First-principles data

| crystal | symmetry | case | method | remark | result |
|---|---|---|---|---|---|
| Sr₂Al₆O₁₁ | Pnnm | Cl-for-O substitution, Wyckoff position 4g (0.06, 0.3, 0), chemical potential limit giving the lowest defect formation energy | r²SCAN with HSE06 band edges | further charges may be stable | formation energy with Fermi level at valence band top (charge +1) -1.37 eV; formation energy with Fermi level at valence band top (charge 0) 3.58 eV; formation energy with Fermi level at valence band top (charge -1) 8.45 eV |
| KTP-type KGeO(PO₄) | - | Ba-for-K substitution, Wyck. 4a, frac. coords. 0.11 0.19 0, most defect-favoring growth limit | r²SCAN with HSE06 band edges | - | formation energy with Fermi level at valence band top (charge +1) -2.67 eV; formation energy with Fermi level at valence band top (charge -1) 7.20 eV |
| CuCdGaS₃ | Cm | antisite Cu on the Cd sublattice, under the most favorable growth conditions for the defect | r²SCAN with HSE06 band edges | - | formation energy with Fermi level at valence band top (charge 0) 0.02 eV; formation energy with Fermi level at valence band top (charge -1) 0.65 eV |
| Bi₃Al₅O₁₂ | Ia-3d | N-for-O substitution, under the most favorable growth conditions for the defect | r²SCAN with HSE06 band edges | further charges may be stable | formation energy with Fermi level at valence band top (charge 0) 3.71 eV; formation energy with Fermi level at valence band top (charge -1) 4.82 eV |
| ScRhF₆ | R-3 | vacant F site, under the most favorable growth conditions for the defect | r²SCAN with HSE06 band edges | - | formation energy with Fermi level at valence band top (charge +1) 0.36 eV; formation energy with Fermi level at valence band top (charge 0) 1.99 eV; formation energy with Fermi level at valence band top (charge -1) 5.67 eV |
| B₂O₃-II | - | S-for-O substitution, Wyck. 4a, frac. coords. 0 0.25 0.93, most defect-favoring growth limit | r²SCAN with HSE06 band edges | - | formation energy with Fermi level at valence band top (charge +1) -0.28 eV; formation energy with Fermi level at valence band top (charge 0) 2.10 eV; formation energy with Fermi level at valence band top (charge -1) 10.44 eV; formation energy with Fermi level at valence band top (charge -2) 17.03 eV; formation energy with Fermi level at valence band top (charge -3) 25.39 eV |
| K5Na3Mo4O16 | P1 | Nd on Na's site, site 1a at 0.72 0.38 0.59, in the growth that favours it most | r²SCAN with HSE06 band edges | further charges may be stable | formation energy with Fermi level at valence band top (charge +2) -6.85 eV; formation energy with Fermi level at valence band top (charge +1) -2.33 eV; formation energy with Fermi level at valence band top (charge 0) 2.67 eV |
| AgCuGa₂Se₄ | I-4 | antisite Cu on the Ag sublattice, under the most favorable growth conditions for the defect | r²SCAN with HSE06 band edges | - | formation energy with Fermi level at valence band top (charge 0) -0.03 eV |